Calculated properties

According to r²SCAN, Sr₂RhO₄ (I4₁/acd) has a mean Bader charge on strontium atoms of 1.60 e, a mean Bader charge on rhodium atoms of 1.59 e and a mean Bader charge on oxygen atoms of -1.20 e.

According to r²SCAN, Hf₂Zn₃Ga (Fmmm) has a mean Bader charge on hafnium atoms of 1.34 e, a mean Bader charge on zinc atoms of -0.61 e and a mean Bader charge on gallium atoms of -0.85 e.

At the r²SCAN level, AuSb₂O₆ (P2₁/c) shows a mean Bader charge on gold atoms of 1.05 e, a mean Bader charge on antimony atoms of 3.05 e and a mean Bader charge on oxygen atoms of -1.19 e.

At the r2SCAN+rVV10 level, C11H14ClNO3S (P-1) shows a mean Bader charge on carbon atoms of 0.13 e, a mean Bader charge on hydrogen atoms of 0.08 e, a mean Bader charge on oxygen atoms of -1.33 e, a mean Bader charge on nitrogen atoms of -1.46 e, a mean Bader charge on sulfur atoms of 3.17 e and a mean Bader charge on chlorine atoms of -0.24 e.